Calculated properties

crystal & functional & remark & result \\
\hline
film of NiGe(011) (Pnma) on NbB$_2$(11-20) (P6/mmm) & r2SCAN+rVV10 & - & work of separation W$_{sep}$ 3.01 J m⁻²; shortest interatomic distance across the interface 2.13 Å; contact potential difference (CPD) 0.0218 eV \\
film of SiGe(110) (F-43m) on WS$_2$(0001) (P6$_3$/mmc) & r2SCAN+rVV10 & - & work of separation W$_{sep}$ 0.27 J m⁻²; shortest interatomic distance across the interface 3.27 Å; interface dipole potential -0.01 eV \\
film of LiTl(110) (Pm-3m) on MgB$_2$(10-11) (P6/mmm) & r2SCAN+rVV10 & - & work of separation W$_{sep}$ 1.49 J m⁻²; shortest interatomic distance across the interface 2.32 Å; contact potential difference (CPD) -0.0949 eV \\
Fm-3m Pd(100) on P63mc InN(11-20), fit 4 & r2SCAN+rVV10 & this method failed a lab check: work of separation & work of separation W$_{sep}$ 2.39 J m⁻² \\
film of PtGe(101) (Pnma) on AuSn(0001) (P6$_3$/mmc) & r2SCAN+rVV10 & - & work of separation W$_{sep}$ 1.88 J m⁻²; shortest interatomic distance across the interface 2.55 Å; contact potential difference (CPD) 0.657 eV \\
I4/mcm Ta2Ni(110) on Aea2 Si2CN4(100) & r2SCAN+rVV10 & this method failed a lab check: work of separation & work of separation W$_{sep}$ 2.60 J m⁻² \\
film of Pt(100) (Fm-3m) on K$_2$MgH$_4$(001) (I4/mmm) & r2SCAN+rVV10 & this method failed a lab check: work of separation & work of separation W$_{sep}$ 1.42 J m⁻² \\
film of Pd$_4$Se(100) (P-42$_1$c) on CdTe(110) (F-43m) & r2SCAN+rVV10 & this method failed a lab check: work of separation & work of separation W$_{sep}$ 1.79 J m⁻² \\
film of Si(110) (Fd-3m) on AlGaN$_2$(100) (Pmc2$_1$) [wurtzite (11-20)], lattice match 2 & r2SCAN+rVV10 & - & work of separation W$_{sep}$ 2.24 J m⁻²; shortest interatomic distance across the interface 1.80 Å; interface dipole potential 1.02 eV \\
Pm-3m NdHg(110) on P42/mnm RuO2(100) & r2SCAN+rVV10 & - & work of separation W$_{sep}$ 3.96 J m⁻²; shortest interatomic distance across the interface 2.23 Å; contact potential difference (CPD) -2.37 eV \\
R-3m Ba3As2O8(0001) on P-3m1 SnSe2(0001) & r2SCAN+rVV10 & - & work of separation W$_{sep}$ 0.25 J m⁻²; shortest interatomic distance across the interface 3.38 Å; interface dipole potential -0.64 eV \\
film of CuAlO$_2$(01-12) (R-3m) on Ca$_2$SnO$_4$(111) (Pbam) & r2SCAN+rVV10 & - & work of separation W$_{sep}$ 1.23 J m⁻²; shortest interatomic distance across the interface 1.85 Å; interface dipole potential 1.16 eV \\
P4/nmm BiOF(001) on P-4m2 CdZnTe2(100) [zincblende (110)] & r2SCAN+rVV10 & - & work of separation W$_{sep}$ 0.31 J m⁻²; shortest interatomic distance across the interface 2.43 Å; interface dipole potential -0.57 eV \\
film of Mo$_3$Si(100) (Pm-3n) on YMg(100) (Pm-3m) & r2SCAN+rVV10 & - & work of separation W$_{sep}$ 2.94 J m⁻²; shortest interatomic distance across the interface 2.66 Å; contact potential difference (CPD) 1.06 eV \\
film of ZnGa$_2$Se$_4$(100) (I-4) on CuInSe$_2$(103) (I-42d) & r2SCAN+rVV10 & - & work of separation W$_{sep}$ 0.470 J m⁻²; shortest interatomic distance across the interface 2.39 Å; interface dipole potential 0.00724 eV \\
film of InVO$_4$(001) (Cmcm) on RbH(110) (Fm-3m), lattice match 2 & r2SCAN+rVV10 & - & work of separation W$_{sep}$ 1.75 J m⁻²; shortest interatomic distance across the interface 1.72 Å; interface dipole potential 1.81 eV \\
film of Sn$_2$S$_3$(001) (Pnma) on BaF$_2$(111) (Fm-3m) & r2SCAN+rVV10 & - & work of separation W$_{sep}$ 0.283 J m⁻²; shortest interatomic distance across the interface 2.33 Å; interface dipole potential 0.701 eV \\
film of Hf(10-10) (P6$_3$/mmc) on AlGaN$_2$(110) (Pmc2$_1$) [wurtzite (10-10)], lattice match 2 & r2SCAN+rVV10 & this method failed a lab check: work of separation & work of separation W$_{sep}$ 4.15 J m⁻² \\
film of Pt(100) (Fm-3m) on PaAs(100) (Fm-3m) & r2SCAN+rVV10 & - & work of separation W$_{sep}$ 4.33 J m⁻²; shortest interatomic distance across the interface 2.53 Å; contact potential difference (CPD) 2.44 eV \\
film of SrS(100) (Fm-3m) on InGaAs$_2$(100) (P-4m2) [zincblende (110)] & r2SCAN+rVV10 & - & work of separation W$_{sep}$ 0.37 J m⁻²; shortest interatomic distance across the interface 2.74 Å; interface dipole potential -0.90 eV \\
film of RbErS$_2$(10-11) (R-3m) on MoTe$_2$(0001) (P6$_3$/mmc), lattice match 2 & r2SCAN+rVV10 & - & work of separation W$_{sep}$ 0.214 J m⁻²; shortest interatomic distance across the interface 3.45 Å; interface dipole potential -0.872 eV \\
film of NbRuSb(110) (F-43m) on CaSe(100) (Fm-3m) & r2SCAN+rVV10 & - & work of separation W$_{sep}$ 0.932 J m⁻²; shortest interatomic distance across the interface 2.81 Å; interface dipole potential 1.14 eV \\
Fm-3m Co2MnSi(110) on P-4m2 Ga2AsP(100) [zincblende (110)] & r2SCAN+rVV10 & this method failed a lab check: work of separation & work of separation W$_{sep}$ 2.56 J m⁻² \\
film of HfSiS(001) (P4/nmm) on Mg$_3$BN$_3$(10-12) (P6$_3$/mmc) & r2SCAN+rVV10 & this method failed a lab check: work of separation & work of separation W$_{sep}$ 1.15 J m⁻² \\